Simulation summary

compound, space group, system, theory, remark, result
monoclinic Ag3 F7 In1, "Cm, No. 8", -, r²SCAN, -, density of states at the Fermi level 0.21 per eV per atom
Ga3Al5PAs7, Pm, -, DD-RSH-CAM, -, calculated width of the largest electronic gap close to EF 2.022 eV; calculated energy separation between the highest filled and lowest empty states 2.022 eV
Ti2Ni2GaBi, I-42d, at 600 K, r²SCAN, -, intragranular κ_lat along the a axis (grain size 100 nm) 2.9 W/m·K; intragranular κ_lat along the b axis (grain size 100 nm) 2.9 W/m·K; phonon thermal conductivity in the c direction inside one 100 nm grain 2.5 W/m·K
tetragonal Al4 Cr1 Fe1, "P4/mmm, No. 123", -, r²SCAN, -, net magnetization 0.00 μB/atom
amorphous As28Se57Te15, -, -, r²SCAN with HSE06's shift, "a learned potential made the glass; this method failed a lab check: Tauc gap, between like materials", calculated Tauc gap 1.262 eV
tetragonal Cr1 Nb4 Si3, "I4/mcm, No. 140", -, r²SCAN, -, formation enthalpy -0.64 eV per atom
CaC2O2N2, R3c, electrons, r²SCAN + spin-orbit coupling, -, peak relaxation-time-normalized power factor at 300 K 17 ×10¹⁰ W/(m K² s); peak relaxation-time-normalized power factor at 600 K 17 ×10¹⁰ W/(m K² s); peak relaxation-time-normalized power factor at 900 K 19 ×10¹⁰ W/(m K² s)
tetragonal Bi1 Ni4 Sb3 Sr2, "P4̄m2, No. 115", -, r²SCAN, -, spectral extent of optical hyperbolicity 0.00 eV; mean imaginary dielectric constant ε₂ due to interband transitions at wavelengths of 800 to 2500 nm 29
orthorhombic Pd4 Sc3 Zn4, "Immm, No. 71", -, r²SCAN, -, unscreened free-electron (Drude) plasma energy 3.89 eV; lowest bare plasma energy over all polarisations 3.65 eV; lowest bulk plasmon energy 11.21 eV; plasmonic quality factor −ε1/ε2 at 633 nm 0.67; solar energy absorption of an opaque layer 33 %; luminous transmittance of a 10 nm thick film 31 %
monoclinic Cr2 Ta1 Te6, "C2/m, No. 12", -, r²SCAN+rVV10, -, μ_0M_s 0.26 T; spin polarization at EF 11 %
orthorhombic SrHfO₃(010)/orthorhombic SrRuO₃(010) interface, -, -, r²SCAN+rVV10, an idealized interface; this method failed its lab check, frozen-ion A/C of the interface -0.2 m²/F; EOT adder in the frozen-ion approximation -0.1 Å
orthorhombic Fe1 Ni14 Pt1, "Amm2, No. 38", -, r²SCAN, -, formation enthalpy -0.02 eV per atom
tetragonal Ir1 Li2 Mg1, "I4/mmm, No. 139", -, optB86b-vdW, without LO-TO splitting, top zone-centre optical mode 438 1/cm
tetragonal Cu4 S4 Te1 Zn1, "I4̄, No. 82", -, vdW-DF-cx, doubtful: it includes the strain energy of another functional's geometry, formation enthalpy -0.29 eV per atom
monoclinic CmCO, "C2/m, No. 12", -, r²SCAN shifted to the HSE06 gap, -, refractive index n (λ → ∞) 2.21; optical permittivity ε_opt 4.90; real refractive index (589 nm) 2.28; Δn(λ → ∞) 0.169; optical birefringence at 589 nm 0.189; Abbe's number 24
orthorhombic In1 Sc1 Se3 Zn1, "Cmcm, No. 63", "(110) surface plane, 7.5 Å film", optPBE-vdW, -, surface electron affinity 3.67 eV